Simulation summary

tetragonal Hf$_{3}$Fe$_{4}$Al intermetallic (P4/mmm) by r2SCAN + SOC => MAE density 3.46 MJ/m³, magnetic anisotropy energy (MAE) 0.65 meV per magnetic atom
tetragonal Sc$_{2}$FeAu intermetallic (P4/mmm) by r2SCAN + SOC => MAE density 2.76 MJ/m³, magnetic polarization J (spin only) 0.19 T
manganite (MnO(OH)) by r2SCAN + SOC => MAE density 1.52 MJ/m³, magnetic anisotropy energy (MAE) 0.32 meV per magnetic atom
rhombohedral iron indium aluminum oxide FeIn$_{2}$AlO$_{6}$ (R3) by r2SCAN + SOC => MAE density 0.044 MJ/m³, magnetic anisotropy energy (MAE) 0.030 meV per magnetic atom
tetragonal Ta$_{5}$VMn$_{4}$ intermetallic (P4/mmm) by r2SCAN + SOC => MAE density 0.16 MJ/m³, magnetic anisotropy energy (MAE) 0.15 meV per magnetic atom
monoclinic chromium titanium vanadium sulfide CrTiVS$_{4}$ (Cm) by r2SCAN + SOC => MAE density 0.033 MJ/m³, magnetic anisotropy energy (MAE) 0.0081 meV per magnetic atom
orthorhombic molybdenum chromium boride Mo$_{3}$CrB$_{4}$ (Imm2) by r2SCAN + SOC => MAE density 0.063 MJ/m³, magnetic anisotropy energy (MAE) 0.031 meV per magnetic atom
monoclinic actinium aluminum chromium oxide AcAl$_{2}$CrO$_{6}$ (C2/c) by r2SCAN + SOC => MAE density 0.048 MJ/m³, magnetic anisotropy energy (MAE) 0.037 meV per magnetic atom, magnetic polarization J (spin only) 0.29 T